Within MEAM (force field), intermetallic MnFe₇ in Cmmm is found to have a cell volume (16 atoms) of 188.7 Å³ and a volume per atom of 11.80 Å³.
Within r2SCAN meta-GGA, K₃FeTe₂O₉ in P1̄ is found to have a cell volume of 873.6 Å³ and a number of formula units Z of 4.
pyrite PtP₂ was studied in DFT (PBE), where its cell volume (Z = 4) equals 190.4 Å³.
the sodium mercury antimonide Na₄HgSb₂ in R3̄m was studied in PET-OMat-S (machine-learned potential), where its cell volume (hexagonal axes, 21 atoms) equals 726.0 Å³ and its volume per atom equals 34.57 Å³.
Within r2SCAN meta-GGA, Mg2ZnTe3 in P63/mcm is found to have a cell volume of 332.7 Å³ and a number of formula units Z of 2.
intermetallic ScPdZnAl in F4̄3m was studied in PET-OMAD-S (machine-learned potential), where its cell volume (16 atoms) equals 250.8 Å³ and its volume per atom equals 15.68 Å³.
Within r2SCAN meta-GGA, Ca₈CoSi₈F₄₈ in P1 is found to have a cell volume (65 atoms) of 900.9 Å³.
Within r2SCAN meta-GGA, intermetallic PdCuAl₃ in Cmcm is found to have a cell volume of 306.8 Å³ and a number of formula units Z of 4.
Within r2SCAN+rVV10, (N2)(AsF5) in P1 is found to have a cell volume of 130.5 Å³ and a number of formula units Z of 1.
Li₃C₂₀Cl in Cmmm was studied in r2SCAN meta-GGA, where its cell volume (48 atoms) equals 558.2 Å³.
Within r2SCAN meta-GGA, the barium bismuth nitride BaBi₂N₂ in I4/mmm is found to have a cell volume of 225.0 Å³ and a number of atoms in the cell of 10.
Within r2SCAN meta-GGA, Hf₃ZrNbC₃N₂ in Imm2 is found to have a cell volume of 239.5 Å³ and a number of atoms in the cell of 20.
MgAlGeN₃ in P2₁ was studied in r2SCAN meta-GGA, where its cell volume equals 269.8 Å³ and its number of atoms in the cell equals 24.
Within DFT (PBE), PrHg in Pm-3m is found to have a cell volume (Z = 1) of 57.84 Å³ and a volume per atom of 28.92 Å³.
Within r2SCAN meta-GGA, the hafnium molybdenum nitride HfMoN₂ in P6̄ is found to have a cell volume (12 atoms) of 138.3 Å³.
Within r2SCAN meta-GGA, the titanium tantalum cobalt germanide TiTaCo₂Ge₂ in P4mm is found to have a cell volume of 83.27 Å³, a number of formula units Z of 1 and a volume per atom of 13.88 Å³.
α-Ta2C in P-3m1 was studied in r2SCAN meta-GGA, where its cell volume equals 41.53 Å³ and its number of atoms in the cell equals 3.
intermetallic TaTi₃Au₂ in Amm2 was studied in PET-OMAD-S (machine-learned potential), where its cell volume (12 atoms) equals 198.7 Å³ and its volume per atom equals 16.56 Å³.
the sodium lithium tantalum sulfide Na₂LiTaS₄ in P4̄2m was studied in r2SCAN+rVV10, where its cell volume (Z = 1) equals 280.8 Å³ and its volume per atom equals 35.10 Å³.
Within rev-vdW-DF2, ReHfTe4 in P3m1 is found to have a cell volume of 166.8 Å³ and a number of formula units Z of 1.
Within HSE06 hybrid DFT, RbCuSe in P63/mmc is found to have a cell volume (6 atoms) of 159.8 Å³.
Within DFT (PBEsol), the zinc tantalum vanadium oxide Zn₃TaVO₈ in Cmc2₁ is found to have a cell volume (Z = 4) of 601.9 Å³.
Within optB86b-vdW, Bi₂ICl in Cm is found to have a cell volume of 579.8 Å³ and a number of formula units Z of 4.
Within SevenNet-l3i5 (machine-learned potential), W4NbMo3 in Cm is found to have a cell volume of 260.0 Å³ and a number of formula units Z of 2.
Within DFT (PBEsol), InGa₃P₂As₂ in Cm is found to have a cell volume (32 atoms) of 723.2 Å³ and a volume per atom of 22.60 Å³.
marcasite-type CoSe₂ was studied in r2SCAN meta-GGA, where its cell volume (6 atoms) equals 104.5 Å³.
Within r2SCAN+rVV10, the lead titanium oxide PbTiO₃ in C2/m is found to have a cell volume (20 atoms) of 273.2 Å³.
Within DFT (PBEsol), the chromium oxide Cr₂O in P3̄m1 (remark: not the ground state; doubtful) is found to have a cell volume of 27.72 Å³ and a number of atoms in the cell of 3.
Within DFT (PBEsol), the magnesium copper aluminum selenide Mg₂CuAlSe₄ in I4̄2m is found to have a cell volume of 377.9 Å³ and a number of atoms in the cell of 16.
Within SOGGA, the zinc indium tin antimonide ZnIn₂SnSb₄ in Amm2 is found to have a cell volume of 517.5 Å³ and a number of atoms in the cell of 16.
intermetallic Y₆RuAg₅ in Cmmm was studied in r2SCAN meta-GGA, where its cell volume equals 553.7 Å³, its number of atoms in the cell equals 24 and its volume per atom equals 23.07 Å³.
Within HSE06 hybrid DFT, In4NAs2Bi in P3m1 is found to have a cell volume (Z = 1) of 216.0 Å³.